First-principles data

orthorhombic CsAmNb₂O₇ [Pmc2₁]; HSE06 hybrid DFT; calculated direct band gap 2.70 eV
double perovskite Ba₂CaTeO₆; r2SCAN meta-GGA; calculated direct band gap 4.17 eV; calculated fundamental gap including spin–orbit effects 4.18 eV
rhombohedral La₆IrO₁₂ [R-3]; HSE06 hybrid DFT; calculated direct band gap 2.28 eV; calculated fundamental gap including spin–orbit effects 2.06 eV
monoclinic FrKMnBr₄ [P2₁/m]; HSE06 hybrid DFT; calculated direct band gap 4.59 eV; calculated fundamental gap including spin–orbit effects 4.53 eV
hexagonal TlYSeS [P-6m2]; HSE06 hybrid DFT; calculated direct band gap 3.07 eV; calculated fundamental gap including spin–orbit effects 1.55 eV; calculated smallest same-k valence-to-conduction gap with SOC 2.94 eV
tetragonal Sr₂CaCu₂O₄Cl₂ [I4/mmm]; HSE06 hybrid DFT; calculated direct band gap 3.47 eV
orthorhombic CuMgInTe₃ [C222₁]; HSE06 hybrid DFT; calculated direct band gap 1.51 eV; calculated fundamental gap including spin–orbit effects 1.27 eV
Ag2AlIO6 [Fm-3m]; HSE06 hybrid DFT; calculated direct band gap 2.05 eV; calculated fundamental gap including spin–orbit effects 1.34 eV
Cs2KBr3 [P-3m1]; HSE06 hybrid DFT; calculated direct band gap 5.52 eV; calculated fundamental gap including spin–orbit effects 5.35 eV; calculated smallest same-k valence-to-conduction gap with SOC 5.35 eV
monoclinic K₂WO₃S [C2/m]; HSE06 hybrid DFT; calculated direct band gap 4.63 eV; calculated fundamental gap including spin–orbit effects 4.58 eV; calculated smallest same-k valence-to-conduction gap with SOC 4.58 eV
K2ScGaBr6 [R-3]; HSE06 hybrid DFT; calculated direct band gap 3.40 eV; calculated fundamental gap including spin–orbit effects 3.39 eV
marcasite-type RuP2 [Pnnm]; rVV10; calculated direct band gap 0.92 eV
tetragonal GaTaO₄ [I4₁md]; HSEsol; calculated direct band gap 4.02 eV; D_calc 8.20 g/cm3; ΔE vs. competing phases 41 meV atom⁻¹
monoclinic SbBrF₂ [P2₁]; HSE06 hybrid DFT; calculated direct band gap 5.30 eV; calculated fundamental gap including spin–orbit effects 4.85 eV
marcasite FeS2 [Pnnm]; HSE06 hybrid DFT; calculated direct band gap 2.91 eV; calculated fundamental gap including spin–orbit effects 2.22 eV
rhombohedral K₆HgF₈ [R-3]; r2SCAN meta-GGA; calculated direct band gap 4.06 eV; calculated fundamental gap including spin–orbit effects 3.93 eV
Tl6CoCl8 [R-3m]; HSE06 hybrid DFT; calculated direct band gap 3.17 eV; calculated fundamental gap including spin–orbit effects 3.07 eV
orthorhombic Cs₂ZnSb₂Te₅ [Pnma]; HSEsol; calculated direct band gap 1.34 eV; D_calc 5.41 g/cm3; ΔE vs. competing phases -6 meV atom⁻¹
trigonal LiAg(BF₄)₂ [P-3m1]; HSE06 hybrid DFT; calculated direct band gap 6.28 eV; calculated fundamental gap including spin–orbit effects 6.14 eV; calculated smallest same-k valence-to-conduction gap with SOC 6.14 eV
triclinic SeF [P1]; HSE06 hybrid DFT; calculated direct band gap 2.44 eV; calculated fundamental gap including spin–orbit effects 2.22 eV
cubic Rb₂PbMgCl₆ [Fm-3m]; HSE06 hybrid DFT; calculated direct band gap 5.13 eV; calculated fundamental gap including spin–orbit effects 4.26 eV; calculated smallest same-k valence-to-conduction gap with SOC 4.66 eV
triclinic Cs₂GeTe₃ [P-1]; HSE06 hybrid DFT; calculated direct band gap 1.73 eV; D_calc 4.13 g/cm3
monoclinic SbOSe [C2]; HSE06 hybrid DFT; calculated direct band gap 2.03 eV; calculated fundamental gap including spin–orbit effects 1.42 eV; calculated smallest same-k valence-to-conduction gap with SOC 1.91 eV
cubic Ra₂MnMoO₆ [Fm-3m]; r²SCAN+U; calculated direct band gap 1.87 eV; calculated fundamental gap including spin–orbit effects 1.87 eV
monoclinic C₇H₅Cl₃O [P2₁/c]; HSE06 hybrid DFT; calculated direct band gap 4.95 eV; calculated fundamental gap including spin–orbit effects 4.94 eV
monoclinic Cs₃PuBr₇ [Cm]; HSE06 hybrid DFT; calculated direct band gap 1.81 eV
double perovskite Ba2YSbO6 [Fm-3m]; HSE06 hybrid DFT; calculated direct band gap 5.73 eV; calculated fundamental gap including spin–orbit effects 5.72 eV; calculated smallest same-k valence-to-conduction gap with SOC 5.72 eV
triclinic Tl₂NiAsF₆ [P-1]; HSE06 hybrid DFT; calculated direct band gap 2.20 eV; calculated fundamental gap including spin–orbit effects 1.93 eV
orthorhombic InTa₃O₉ [Pnma]; HSE06 hybrid DFT; calculated direct band gap 4.05 eV; calculated fundamental gap including spin–orbit effects 3.82 eV; calculated smallest same-k valence-to-conduction gap with SOC 4.02 eV
C13H10N4O4 [P-1]; HSE06 hybrid DFT; calculated direct band gap 2.75 eV; calculated fundamental gap including spin–orbit effects 2.72 eV
cubic LiTiCoGe [F-43m]; HSE06 hybrid DFT; calculated direct band gap 2.35 eV; calculated fundamental gap including spin–orbit effects 1.84 eV
monoclinic Cs₂KPaS₄ [P2/m]; HSE06 hybrid DFT; calculated direct band gap 2.92 eV; calculated fundamental gap including spin–orbit effects 2.52 eV; calculated smallest same-k valence-to-conduction gap with SOC 2.72 eV